Q: What does r²SCAN give for calcium copper oxide (Ca2Cu3O5) [Cmmm, #65]?
A: The constant-volume specific heat (Cv, 298 K) is 0.587 kJ/(kg K).

Task: estimate the r²SCAN result for zinc molybdenum oxide (Zn3Mo2O9) [P2_1/m, #11].
Answer: constant-volume specific heat (Cv, 298 K) 0.501 kJ/(kg K)

Q: What does r2SCAN+rVV10 give for POF [P2_1, #4]?
A: The constant-volume specific heat (Cv, 298 K) is 0.797 kJ/(kg K).

Q: What does r²SCAN give for calcium platinum oxide (CaPtO3) [Pnma, #62]?
A: The constant-volume specific heat (Cv, 298 K) is 0.341 kJ/(kg K).

Task: estimate the r²SCAN result for RbSbO2 [C2/c, #15].
Answer: constant-volume specific heat (Cv, 298 K) 0.354 kJ/(kg K)

Task: estimate the r²SCAN result for orthorhombic potassium rhodanide.
Answer: constant-volume specific heat (Cv, 298 K) 0.804 kJ/(kg K)

Q: What does r²SCAN give for ordered AgGaTe0.5S1.5 [C2, #5]?
A: The constant-volume specific heat (Cv, 298 K) is 0.320 kJ/(kg K).

Q: What does r²SCAN give for Er2(C2O4)(HPO3)2·4H2O [P-1, #2]?
A: The constant-volume specific heat (Cv, 298 K) is 0.622 kJ/(kg K).

Q: What does r2SCAN+U give for MnFeSi2O6 [C2/c, #15]?
A: The constant-volume specific heat (Cv, 298 K) is 0.642 kJ/(kg K).

Q: What does r2SCAN+rVV10 give for antifluorite rubidium monoxide?
A: The constant-volume specific heat (Cv, 298 K) is 0.384 kJ/(kg K).

Q: What does r²SCAN give for YF3 (yttrium fluoride) [P-3c1, #165]?
A: The constant-volume specific heat (Cv, 298 K) is 0.582 kJ/(kg K).

Task: estimate the r2SCAN+U result for ZnCo(PO4)(OH) [P-1, #2].
Answer: constant-volume specific heat (Cv, 298 K) 0.614 kJ/(kg K)